Pd2Zn2In [P4/mbm] by r2SCAN => energy above hull (E_hull) 90 meV atom⁻¹, atomization energy per atom 3.14 eV per atom, DOS(EF) 0.32 per eV per atom, band value of the electronic specific heat coefficient 3.70 mJ/(mol K²), density 9.74 g/cc
ZnIn2Bi [P4/mmm] by r²SCAN+rVV10 => energy above hull (E_hull) 139 meV atom⁻¹, atomization energy per atom 2.26 eV per atom, DOS(EF) 0.36 per eV per atom, band value of the electronic specific heat coefficient 3.44 mJ/(mol K²), density 8.54 g/cc, E_form (SOC) 0.123 eV per atom
MgHf2In [P4/mmm] by r2SCAN => energy above hull (E_hull) 64 meV atom⁻¹, atomization energy per atom 4.31 eV per atom, DOS(EF) 0.83 per eV per atom, band value of the electronic specific heat coefficient 7.84 mJ/(mol K²), density 9.70 g/cc, E_form (SOC) -0.102 eV per atom
Zr2Rh2Au [P4/mbm] by r2SCAN => energy above hull (E_hull) 40 meV atom⁻¹, atomization energy per atom 5.91 eV per atom, DOS(EF) 0.66 per eV per atom, band value of the electronic specific heat coefficient 7.80 mJ/(mol K²), density 10.84 g/cc, E_form (SOC) -0.775 eV per atom
Ti4CoCu [P4/mmm] by r2SCAN => energy above hull (E_hull) 10 meV atom⁻¹, atomization energy per atom 4.74 eV per atom, DOS(EF) 0.56 per eV per atom, band value of the electronic specific heat coefficient 7.92 mJ/(mol K²), density 5.87 g/cc
Au2SbP2 [C2/m] by r2SCAN => energy above hull (E_hull) 0.0 meV atom⁻¹, atomization energy per atom 3.37 eV per atom, DOS(EF) 0.019 per eV per atom, band value of the electronic specific heat coefficient 0.20 mJ/(mol K²), density 8.91 g/cc, E_form (SOC) -0.135 eV per atom
Ba5Ag [C2/m] by r2SCAN => energy above hull (E_hull) 16 meV atom⁻¹, atomization energy per atom 2.25 eV per atom, DOS(EF) 0.85 per eV per atom, band value of the electronic specific heat coefficient 12.06 mJ/(mol K²), density 3.97 g/cc
Y2Pd3Pt3 [Pmmm] by r2SCAN => energy above hull (E_hull) 1 meV atom⁻¹, atomization energy per atom 5.68 eV per atom, DOS(EF) 0.56 per eV per atom, band value of the electronic specific heat coefficient 10.56 mJ/(mol K²), density 13.07 g/cc, E_form (SOC) -0.951 eV per atom
MnRuIr4 [Pmmm] by r2SCAN => energy above hull (E_hull) 52 meV atom⁻¹, atomization energy per atom 6.47 eV per atom, DOS(EF) 0.89 per eV per atom, band value of the electronic specific heat coefficient 12.66 mJ/(mol K²), density 18.41 g/cc, E_form (SOC) -0.143 eV per atom
Ca2Au3Ga4 [Cmce] by r2SCAN => energy above hull (E_hull) 85 meV atom⁻¹, atomization energy per atom 3.40 eV per atom, DOS(EF) 0.40 per eV per atom, band value of the electronic specific heat coefficient 8.46 mJ/(mol K²), density 8.91 g/cc, E_form (SOC) -0.553 eV per atom
ZrTaCo [Fddd] by r2SCAN => energy above hull (E_hull) 86 meV atom⁻¹, atomization energy per atom 6.25 eV per atom, DOS(EF) 0.75 per eV per atom, band value of the electronic specific heat coefficient 5.34 mJ/(mol K²), density 11.07 g/cc, E_form (SOC) -0.137 eV per atom
BaNi2SbAs [I4mm] by r2SCAN => energy above hull (E_hull) 61 meV atom⁻¹, atomization energy per atom 4.00 eV per atom, DOS(EF) 0.68 per eV per atom, band value of the electronic specific heat coefficient 8.05 mJ/(mol K²), density 6.84 g/cc, E_form (SOC) -0.645 eV per atom
Fe3Co4 [Cm] by r2SCAN => energy above hull (E_hull) 71 meV atom⁻¹, atomization energy per atom 4.82 eV per atom, DOS(EF) 0.64 per eV per atom, band value of the electronic specific heat coefficient 10.64 mJ/(mol K²), density 8.45 g/cc
La10As3Se7 [C2/m] by r²SCAN+rVV10 => energy above hull (E_hull) 1 meV atom⁻¹, atomization energy per atom 5.70 eV per atom, DOS(EF) 0.46 per eV per atom, band value of the electronic specific heat coefficient 21.6 mJ/(mol K²), density 6.31 g/cc
Lu3As2Se [P-3m1] by r2SCAN => energy above hull (E_hull) 9 meV atom⁻¹, atomization energy per atom 5.33 eV per atom, DOS(EF) 0.22 per eV per atom, band value of the electronic specific heat coefficient 3.12 mJ/(mol K²), density 9.20 g/cc
CaRh3GaGe [P-6m2] by r2SCAN => energy above hull (E_hull) 4 meV atom⁻¹, atomization energy per atom 4.92 eV per atom, DOS(EF) 0.46 per eV per atom, band value of the electronic specific heat coefficient 6.48 mJ/(mol K²), density 7.95 g/cc
La12YSn3 [P4/mmm] by r2SCAN => energy above hull (E_hull) 29 meV atom⁻¹, atomization energy per atom 4.21 eV per atom, DOS(EF) 1.19 per eV per atom, band value of the electronic specific heat coefficient 45.0 mJ/(mol K²), density 6.58 g/cc
Zr3Co8Ir [R3m] by r2SCAN => energy above hull (E_hull) 72 meV atom⁻¹, atomization energy per atom 5.42 eV per atom, DOS(EF) 0.72 per eV per atom, band value of the electronic specific heat coefficient 20.3 mJ/(mol K²), density 9.63 g/cc, E_form (SOC) -0.248 eV per atom
SrCaFeSnO6 [F-43m] by r²SCAN+U => energy above hull (E_hull) 118 meV atom⁻¹, DOS(EF) 0.14 per eV per atom, band value of the electronic specific heat coefficient 3.3 mJ/(mol K²), density 5.43 g/cc, E_form (SOC) -2.292 eV per atom
MgMnPt4Al2 [R-3m] by r2SCAN => energy above hull (E_hull) 66 meV atom⁻¹, atomization energy per atom 5.27 eV per atom, DOS(EF) 0.40 per eV per atom, band value of the electronic specific heat coefficient 7.60 mJ/(mol K²), density 12.86 g/cc, E_form (SOC) -0.881 eV per atom
LaRhIn [C2/m] by r2SCAN => energy above hull (E_hull) 0.0 meV atom⁻¹, atomization energy per atom 4.76 eV per atom, DOS(EF) 0.53 per eV per atom, band value of the electronic specific heat coefficient 3.72 mJ/(mol K²), density 8.20 g/cc
ScRhBi [F-43m] by r2SCAN => energy above hull (E_hull) 0.0 meV atom⁻¹, atomization energy per atom 4.71 eV per atom, DOS(EF) 0.86 per eV per atom, band value of the electronic specific heat coefficient 6.06 mJ/(mol K²), density 9.00 g/cc, E_form (SOC) -0.750 eV per atom
Cm2Cu2I [P-6m2] by r²SCAN+rVV10 => energy above hull (E_hull) 0.0 meV atom⁻¹, atomization energy per atom 4.17 eV per atom, DOS(EF) 0.44 per eV per atom, band value of the electronic specific heat coefficient 1.25 ×10⁻⁴ k_B/K per atom, density 9.98 g/cc, total magnetization 0.00 μB per formula unit
Li6UTi2N6 [P-31m] by r2SCAN => energy above hull (E_hull) 67 meV atom⁻¹, atomization energy per atom 4.70 eV per atom, DOS(EF) 0.15 per eV per atom, band value of the electronic specific heat coefficient 5.2 mJ/(mol K²), density 5.26 g/cc, E_form (SOC) -1.180 eV per atom